Calculated properties

[r2SCAN with HSE06's opening] amorphous SiO2/largely crystalline HfO2 with a mixed oxide layer of 75% V and 25% Ti (remark: a learned potential made the glass): calculated band gap of the slab = 3.163 eV
[r2SCAN with HSE06's opening] amorphous SiO2/HfO2 with a mixed-oxide dipole layer (75% Ta, 25% Mg) (remark: a learned potential made the glass): calculated band gap of the slab = 4.74 eV
[r2SCAN with HSE06's opening] amorphous SiO2/largely crystalline HfO2 with an oxide layer of 75% Ca and 25% Li (remark: a learned potential made the glass): calculated band gap of the slab = 4.931 eV